Simulation summary

## Au5SbS4 [Cm]
r2SCAN+rVV10 results
magnetic moment: 0.00 μB per formula unit

## NSF [P1]
r2SCAN+rVV10 results
magnetic moment: 0.00 μB per formula unit

## barium aluminum iridium oxide (BaAl2Ir2O7) [P6_3/m]
HSE06 results
magnetic moment: 0.00 μB per formula unit

## nickel rhodium telluride (NiRhTe4) [P2_1/c]
r²SCAN results
magnetic moment: 0.00 μB per formula unit

## Sn3Te2Se [P3m1]
r2SCAN+rVV10 results
magnetic moment: 0.00 μB per formula unit

## barium strontium niobium oxide (Ba2Sr2Nb2O9) [P-3m1]
r2SCANh results
magnetic moment: 0.00 μB per formula unit

## U2N2Te [I4/mmm]
PBEsol+D3(BJ)-ATM results
magnetic moment: 3.97 μB per formula unit

## LiCo3Fe3SiGe3 [R3m]
PBE results
remark: another spin order may be lower
magnetic moment: 5.89 μB per formula unit

## Cs2AgPdCl5 [P4/mmm]
HSE06 results
magnetic moment: 0.00 μB per formula unit

## MnSn4Te2Se3 [Cm]
r2SCAN0 results
remark: another spin order may be lower
magnetic moment: 5.0 μB per formula unit

## Hf3VNi4 intermetallic [P4/mmm]
N12 results
remark: another spin order may be lower
magnetic moment: 1.43 μB per formula unit

## Y2Fe3RuGe4 [C222]
vdW-DF-C09 results
remark: another spin order may be lower
magnetic moment: 1.54 μB per formula unit

## hafnium zinc boride (Hf5ZnB8) [Pmmm]
r²SCAN results
magnetic moment: 0.00 μB per formula unit

## sodium lanthanum nickel oxide (NaLa4NiO8) [Cmmm]
r²SCAN results
remark: another spin order may be lower
magnetic moment: 0.99 μB per formula unit

## elpasolite Cs2NaYbBr6
r2SCAN+rVV10 results
magnetic moment: 0.00 μB per formula unit

## Ni5SbS2 [I4/mmm]
r²SCAN results
magnetic moment: 0.00 μB per formula unit

## calcium iridium iron germanide (CaIrFeGe2) [F222]
LDA results
remark: another spin order may be lower
magnetic moment: 1.17 μB per formula unit

## Sr2PdPt2 intermetallic [Immm]
r²SCAN results
magnetic moment: 0.00 μB per formula unit

## vanadium oxide (VO) [Pbcm]
r2SCAN+U results
magnetic moment: 0.00 μB per formula unit

## PrGeBi [Cmcm]
r2SCAN+rVV10 results
remark: 4f moments left out
magnetic moment: 0.00 μB per formula unit

## AcPdTl intermetallic [P6_3/mmc]
r²SCAN results
magnetic moment: 0.00 μB per formula unit

## magnesium hydride (MgH2) [Pa-3]
r2SCAN+rVV10 results
magnetic moment: 0.00 μB per formula unit

## calcium manganese iron phosphide (CaMn3Fe3P4) [P-6m2]
PBE results
magnetic moment: 6.02 μB per formula unit

## calcium boride (CaB4) [P4/mbm]
r²SCAN results
magnetic moment: 0.00 μB per formula unit

## Ti2Cd intermetallic [P6_3/mmc]
LDA results
magnetic moment: 0.00 μB per formula unit

## L10 FePd [P4/mmm]
RPBE results
magnetic moment: 3.24 μB per formula unit

## silver chromium titanium selenide (Ag2Cr2TiSe6) [P-31m]
PBEsol results
remark: other calculations of this phase find no net moment
magnetic moment: 5.93 μB per formula unit

## titanium tin oxide (Ti2SnO4) [Imm2]
r2SCAN+U+rVV10 results
magnetic moment: 0.00 μB per formula unit

## Eu3Sb4S9 [Pnma]
r2SCANh results
magnetic moment: 21.00 μB per formula unit

## RuCo3Ni2 intermetallic [P3m1]
HSE06 results
remark: another spin order may be lower
magnetic moment: 9.05 μB per formula unit

## tungsten molybdenum oxide (WMo2O6) [P-31m]
r2SCAN+U results
magnetic moment: 0.00 μB per formula unit

## Rb4K4I7Br [P-43m]
r2SCAN+rVV10 results
magnetic moment: 0.00 μB per formula unit